| Formula | Space group | Method | Result |
|---|---|---|---|
| tetragonal LiSn intermetallic | P4/mmm | r2SCAN+rVV10 | unit cell volume (Z = 1) 40.88 Å³ |
| monoclinic indium aluminum nitride InAlN2 | Cm | r2SCAN+rVV10 | unit cell volume 611.0 Å³; number of atoms in the cell 48 |